Crystal  Symmetry  Case  measured  Theory  Remark  Result
Mg3NiAu4  P4/mmm  -  -  DFT (r2SCAN)  -  CIE L* 89; a* (CIELAB colour) -1; b* coordinate in CIELAB colour space -2; CIELAB chroma C* 2
Ge3Te2Se  Pmmn  -  -  r2SCAN+SOC  The undoped crystal's own electrons and holes change the coefficient by 10 μV/K or more up to 10¹⁹ per cm³ at 600 K and up to 10²⁰ at 900 K, and the second set's often at heavier doping and lower temperature too. Those values hang on the gap, and on giving electrons and holes the same relaxation time. r2SCAN usually makes a gap too narrow. HSE06 gives these bands a gap of 0.44 eV  intrinsic c-axis conductivity normalised by the relaxation time τ at room temperature 0.017 ×10¹⁸ per Ω m s; intrinsic c-axis conductivity normalised by the relaxation time τ at 600 K 0.56 ×10¹⁸ per Ω m s; intrinsic c-axis conductivity normalised by the relaxation time τ at 900 K 2.9 ×10¹⁸ per Ω m s
BaLa2ZnS5  I4/mcm  -  -  DFT (r2SCAN)  -  Fröhlich coupling constant α for electrons 1.77; polaron binding energy for electrons 57 meV; electron polaron effective mass 0.77 m_e; average LO phonon energy 32 meV
V4Mn3Fe  Pmmm  -  -  DFT (r2SCAN)  -  slope of ln(magnetic moment) vs. ln(volume) 1.67; bulk modulus (K) 95.4 GPa
In2Ga2Te5Se  Cm  -  -  r2SCAN+D3(BJ)  -  me* 0.14 m_e
Sr3YIn4  P4/mmm  -  -  DFT (r2SCAN)  -  reflectivity for light of wavelength 450 nm 62 %; reflectivity for light of wavelength 550 nm 58 %; reflectivity for light of wavelength 633 nm 60 %; reflectivity for light of wavelength 650 nm 60 %
Ca2CoIr3  R-3m  -  -  DFT (r2SCAN)  -  ε″ (interband, 0.5 eV) 62; ε″ (interband, 0.75 eV) 54; ε″ (interband, 1 eV) 44; ε″ (interband, 1.25 eV) 48; ε″ (interband, 1.5 eV) 47; ε″ (interband, 2 eV) 26
HfZr2InB  P4/mmm  -  -  DFT (r2SCAN)  -  N(EF) 0.51 per eV per atom
hcp Ag  P63/mmc  (10-11) surface  Ag (Fm-3m): work function = 4.7 eV (photoelectric)  DFT (r2SCAN)  -  work function Φ 4.2 eV
Mg2InSbN4  I-42m  (213) surface  -  DFT (r2SCAN)  may be polar  E_surf 1.8 J m⁻²
Sr3SnS4  Pmm2  -  -  r2SCAN and r2SCAN+rVV10  -  electronic dielectric constant 6.67; phonon contribution to the static permittivity 20.0; optical refractive index 2.58; optical anisotropy Δn 0.390; below-gap reflectance 0.195; electronic polarizability 33.4 Å³ per formula unit
film of tetragonal NbAs(001) on cubic TaC(100)  -  -  -  r2SCAN+rVV10  -  closest atomic contact across the interface 2.24 Å; work function of NbAs minus that of TaC 0.887 eV